DFT results

r2SCAN+U predicts that tetragonal LiMnO$_2$ has a unit cell volume of 295.7 Å³ and a number of formula units Z of 8. DFT (LDA) gives BiAsSeTe$_2$ (P2/m) a volume of the unit cell (10 atoms) of 285.7 Å³. SevenNet-l3i5 (machine-learned potential) predicts that B$_4$PAsSb$_2$ (I$\bar{4}$2m) has a unit cell volume of 243.1 Å³ and a number of atoms in the cell of 16. DFT (r2SCAN) gives CoCu$_2$ (P2/m) a conventional cell volume of 67.74 Å³, a number of atoms in the cell of 6 and a volume per atom of 11.29 Å³. DFT (PBE) predicts that Cd2SnO4 (Fd-3m) has a unit cell volume (Z = 8) of 802.5 Å³. DFT (PBEsol) gives Rb2Au2I3Cl3 (P1) a unit-cell volume of 344.3 Å³, a number of formula units Z of 1 and a volume per atom of 34.43 Å³. DFT (PBEsol) predicts that Nb$_6$Mo$_5$Ru (Immm) has a unit cell volume (Z = 2) of 387.6 Å³. PBE+D3(BJ) predicts that HfSSe (P3m1) (remark: doubtful) has a unit cell volume (3 atoms) of 68.62 Å³. DFT (r2SCAN) gives InHfS2 (R-3m) a unit cell volume (hexagonal axes) of 295.0 Å³ and a number of formula units Z of 3. PET-OMAD-S (machine-learned potential) gives NbV$_2$B$_6$ (R$\bar{3}$m) a volume of the unit cell (hexagonal axes) of 221.7 Å³, a number of atoms in the cell of 27 and a volume per atom of 8.210 Å³. DFT (r2SCAN) gives YMg$_6$Al (Amm2) a cell volume V (Z = 2) of 368.3 Å³. vdW-DF-cx predicts that TaP (I4$_1$md) has a volume of the conventional unit cell of 125.3 Å³ and a number of formula units Z of 4. PBE+D3(BJ)+SOC gives cubic InN a unit cell volume (Z = 4) of 128.9 Å³. hybrid DFT (HSE06) predicts that BaSrTa$_2$O$_6$ (P4/mmm) has a unit cell volume of 133.1 Å³, a number of atoms in the cell of 10 and a volume per atom of 13.31 Å³. rev-vdW-DF2 gives Nb$_3$WS$_3$Se$_4$Te (Cm) a cell volume of 513.0 Å³, a number of atoms in the cell of 24 and a volume per atom of 21.38 Å³. DFT (LDA) gives NbRuP (F$\bar{4}$3m) a unit cell volume (Z = 4) of 189.4 Å³ and a volume per atom of 15.78 Å³. DFT (r2SCAN) predicts that Gd$_2$YZn$_6$Al$_6$ (Fmmm) has a unit-cell volume of 1097 Å³ and a number of formula units Z of 4. DFT (r2SCAN) gives Ta3Si (P42/n) a unit cell volume (Z = 8) of 537.0 Å³ and a volume per atom of 16.78 Å³. PET-OMAD-S (machine-learned potential) predicts that zinc blende GaP has a unit cell volume of 160.8 Å³, a number of atoms in the cell of 8 and a volume per atom of 20.11 Å³. DFT (PBE) predicts that Sr$_2$Ca$_3$Mg$_4$In (R$\bar{3}$m) has a unit-cell volume (hexagonal axes, Z = 3) of 978.3 Å³. SevenNet-l3i5 (machine-learned potential) predicts that PbSn (Pmma) has a conventional cell volume of 166.1 Å³ and a number of formula units Z of 2. SevenNet-l3i5 (machine-learned potential) predicts that Ba$_2$TiSnO$_6$ (Fm$\bar{3}$m) has a volume of the conventional unit cell of 555.7 Å³ and a number of formula units Z of 4. DFT (r2SCAN) predicts that trigonal ordered CdS0.25Se0.25Te0.5 (P3m1, No. 156) has a unit-cell volume (8 atoms) of 248.6 Å³ and a volume per atom of 31.07 Å³. DFT (LDA) gives SrO$_2$ (Immm) a unit-cell volume of 86.52 Å³, a number of formula units Z of 2 and a volume per atom of 14.42 Å³.